Calculated properties

Calculations on tetragonal PtSrGe3 (I4mm, No. 107) with r2SCAN yield a unit cell volume of 206.0 Å³ and a number of atoms in the cell of 10. Calculations on orthorhombic Y3MgN (Pmmm, No. 47) with r²SCAN+SOC yield a unit cell volume of 118.6 Å³, a number of formula units Z of 1 and a volume per atom of 23.72 Å³. With LDA, we obtain for tetragonal In2KCP (P4mm, No. 99) (remark: doubtful: it relaxed to a cell whose proportions differ from the given one's by over 8%) a cell volume V of 120.3 Å³ and a number of formula units Z of 1. With PBEsol, we obtain for orthorhombic Ni3Pd (Pmmm, No. 47) a volume of the unit cell of 46.13 Å³ and a number of formula units Z of 1. With PBE+D3(BJ), we obtain for monoclinic PtNbTe4 (C2/m, No. 12) a volume of the conventional unit cell (Z = 2) of 309.2 Å³ and a volume per atom of 25.76 Å³. With MACE-MPA-0 (machine-learned potential), we obtain for orthorhombic GdCa3NP2 (Immm, No. 71) a cell volume V (14 atoms) of 318.3 Å³ and a volume per atom of 22.73 Å³. With PBE, we obtain for GeSi2O6 (C2) a unit cell volume of 245.8 Å³ and a number of formula units Z of 2. Calculations on NaPd3Sb2 (P6mm) with r2SCAN yield a unit cell volume of 125.9 Å³, a number of formula units Z of 1 and a volume per atom of 20.98 Å³. Calculations on orthorhombic Zn3CdO4 (Amm2, No. 38) with PBE yield a unit-cell volume of 215.8 Å³ and a number of atoms in the cell of 16. With r2SCAN, we obtain for orthorhombic Pt3Zr5Th (Fmm2, No. 42) a unit cell volume (72 atoms) of 1529 Å³. With PBE, we obtain for rhombohedral In2NSb (R3m, No. 160) a cell volume (hexagonal axes) of 298.1 Å³ and a number of formula units Z of 3. Calculations on hexagonal Rh3Th7 (P6_3mc, No. 186) with SCAN yield a conventional cell volume of 532.4 Å³, a number of formula units Z of 2 and a volume per atom of 26.62 Å³. With PET-OMAD-S (machine-learned potential), we obtain for hexagonal Ga2PdPtZr2 (P-6m2, No. 187) a cell volume V of 100.1 Å³ and a number of formula units Z of 1. Calculations on monoclinic PdRb3F6 (P2_1/c, No. 14) with r2SCAN yield a cell volume V of 378.6 Å³ and a number of atoms in the cell of 20. With r2SCAN, we obtain for tetragonal VPd2CuS4 (P-42m, No. 111) a unit cell volume of 172.6 Å³ and a number of formula units Z of 1. With MACE-MPA-0 (machine-learned potential), we obtain for trigonal ZnCa2O3 (P-3m1, No. 164) a volume of the conventional unit cell (6 atoms) of 76.10 Å³. Calculations on LiRhSi2 (P4/nmm) with r²SCAN+SOC yield a cell volume V (8 atoms) of 115.9 Å³. With PBEsol, we obtain for tetragonal MgCaCs2As2 (P-4m2, No. 115) a unit cell volume of 196.0 Å³ and a number of atoms in the cell of 6. With r2SCAN, we obtain for trigonal ZrGeSiO6 (P312, No. 149) a volume of the conventional unit cell of 89.37 Å³ and a number of formula units Z of 1. With r2SCAN, we obtain for cubic SnZrMg4O8 (F-43m, No. 216) a unit cell volume (56 atoms) of 635.2 Å³. With r2SCAN, we obtain for hexagonal CoMn2As3 (P6_3/mmc, No. 194) a cell volume V of 195.1 Å³ and a number of atoms in the cell of 12. Calculations on orthorhombic Zn3CdS2Se2 (Amm2, No. 38) with HSE06 yield a volume of the conventional unit cell (16 atoms) of 366.1 Å³. Calculations on orthorhombic Zr2CsTe6 (Immm, No. 71) with r²SCAN+rVV10 yield a unit cell volume of 599.0 Å³ and a number of formula units Z of 2. With PET-OMAD-S (machine-learned potential), we obtain for Cu2NCl (C2) a unit cell volume (8 atoms) of 112.6 Å³.